[PBEsol] cubic Ta4C3N (Pm-3m): formation energy = -0.78 eV per atom
[r2SCAN] orthorhombic Ni2PdSb (Pmmn): formation energy = -0.16 eV per atom
[r2SCAN+U] Cu2Fe3Nb(PO4)6 (P1): formation energy = -2.19 eV per atom
[r2SCAN] tetragonal BeZnSi2As4 (I-4): formation energy = -0.28 eV per atom
[r2SCAN] CoCuAl3 (C2/m): formation energy = -0.36 eV per atom
[vdW-DF2] cubic UO2 (Fm-3m): formation energy = -3.85 eV per atom [expt.: formation enthalpy -1130 kJ/mol (293 K)]
[r2SCAN] hexagonal Si12B13O24N13 (P-6): formation energy = -2.31 eV per atom
[HSE06] trigonal Ca7MgV4O12 (P3m1): formation energy = -2.77 eV per atom
[r2SCAN+D3(BJ)-ATM+SOC] tetragonal CaPtN (P4/mmm): formation energy = -0.85 eV per atom
[r2SCAN] monoclinic CaRh2Bi2 (P21/m): formation energy = -0.40 eV per atom
[LDA] trigonal W2ReS4Te2 (P3m1) (remark: doubtful: it includes the strain energy of another functional's geometry): formation energy = -0.58 eV per atom
[r2SCAN+U] CoO2 (Fd-3m): formation energy = -0.78 eV per atom